Ti3SnO (Pm-3m) by r²SCAN (remark: doubtful) -> unit cell volume (Z = 1) 74.80 Å³, volume per atom 14.96 Å³
Mn2Fe3Co3 (R-3m) by PET-OMat-S (machine-learned potential) -> unit cell volume (hexagonal axes, Z = 3) 274.7 Å³
MgPd6In (P4/mmm) by vdW-DF2 -> unit cell volume (Z = 1) 140.9 Å³, volume per atom 17.61 Å³
Y6TaNbO14 (C2) by PBEsol -> unit cell volume 575.9 Å³, number of formula units Z 2
SrPd6Sn4 (P-6m2) by PBEsol -> unit cell volume 210.8 Å³, number of formula units Z 1
Hf2CS MAX phase by r²SCAN -> unit cell volume (8 atoms) 118.7 Å³
Pt by LDA -> unit cell volume 58.88 Å³, number of atoms in the cell 4
Na4ZnSb2 (R-3m) by HSE06 -> unit cell volume (hexagonal axes) 685.5 Å³, number of formula units Z 3
Cr2TaNbO8 (P2) by r²SCAN -> unit cell volume 143.6 Å³, number of formula units Z 1
HfSeS (P21/m) by HSE06+D3 -> unit cell volume (Z = 2) 135.7 Å³
InLiO (P4/mmm) by LDA -> unit cell volume (Z = 1) 38.46 Å³
Ba2CuTeO6 (C2/m) by LAK -> unit cell volume (40 atoms) 586.4 Å³
As2Te2S (C2/m) by rev-vdW-DF2 -> unit cell volume 534.2 Å³, number of formula units Z 4, volume per atom 26.71 Å³
LaPd5Al2 (I4/mmm) by PET-MAD-S 1.6 (machine-learned potential) -> unit cell volume (Z = 2) 264.4 Å³
MnNi2CuN (P4/mmm) by PBEsol (remark: not the ground state) -> unit cell volume (5 atoms) 51.91 Å³, volume per atom 10.38 Å³
AlB3N4 (P-43m) by PBEsol -> unit cell volume 55.73 Å³, number of formula units Z 1, volume per atom 6.967 Å³
LaBiAl2O6 (P4/mmm) by SevenNet-l3i5 (machine-learned potential) -> unit cell volume 110.1 Å³, number of atoms in the cell 10
(C2H5N4)(NO3) (Cc) by r2SCAN+rVV10 -> unit cell volume (60 atoms) 550.2 Å³, volume per atom 9.170 Å³
MoTi3NbN5 (I4mm) by PET-OMat-S (machine-learned potential) -> unit cell volume (Z = 2) 200.9 Å³
Cd3MgO4 (Cmmm) by r²SCAN -> unit cell volume 196.8 Å³, number of formula units Z 2, volume per atom 12.30 Å³
rhombohedral NaNbO3 (R3c) by r²SCAN -> unit cell volume (hexagonal axes, Z = 6) 359.1 Å³
LaHO2 (P21/m) by PBEsol -> unit cell volume 104.3 Å³, number of atoms in the cell 8
Cr2OSBr2 (Pmmn) by r2SCAN+rVV10 -> unit cell volume 242.3 Å³, number of atoms in the cell 12
LuB12 (Fm-3m) by r²SCAN -> unit cell volume 412.4 Å³, number of formula units Z 4
Ir8Te5S7 (P1) by PBEsol -> unit cell volume 367.9 Å³, number of formula units Z 1, volume per atom 18.39 Å³
GeSi3O8 (P-4) by PBEsol -> unit cell volume 182.4 Å³, number of formula units Z 1
Y3Ag2AuMg3 (Amm2) by PET-OMAD-S (machine-learned potential) -> unit cell volume (18 atoms) 401.9 Å³, volume per atom 22.33 Å³
PbTaCSn (Pmm2) by PBE -> unit cell volume 97.32 Å³, number of formula units Z 1
Ta5WCrC5 (P4/nmm) by r²SCAN -> unit cell volume (Z = 2) 283.2 Å³
NbV2SiC4 (P3m1) by MACE-MPA-0 (machine-learned potential) -> unit cell volume 95.00 Å³, number of atoms in the cell 8
Fe3Co2Ni (P4/mmm) by LDA -> unit cell volume 63.42 Å³, number of atoms in the cell 6
KLaHf2Se6 (P4/mmm) by PBE -> unit cell volume (10 atoms) 284.8 Å³, volume per atom 28.48 Å³